Calculated properties

Compound & Space group & System & Method & Result \\
\hline
TmCuSi & P63/mmc & (10-12) surface, ending in CuSi over 2 Tm & r2SCAN & mean tensile surface stress (τ11 + τ22)/2 1.5 N/m \\
ordered CdTe₀.₂Se₀.₈ & P3m1 & - & strained cells' levels (r²SCAN, without spin-orbit coupling) & valence-band deformation potential 2.9 eV \\
AuAc₂P₂O & C2/m & - & r2SCAN & density-of-states mass of conduction electrons 0.66 m0; NC (300 K) 1.3e+19 cm⁻³; energy separation to the next conduction band 0.61 eV; hole effective mass 0.36 m0; hole density-of-states effective mass 0.65 m0; VB effective density of states at 300 K 1.3e+19 cm⁻³ \\
OsYLi₄O₆ & C2 & 189Os Mössbauer spectrum & r2SCAN & Os isomer shift relative to a ¹⁸⁹Ir source -0.08 mm/s \\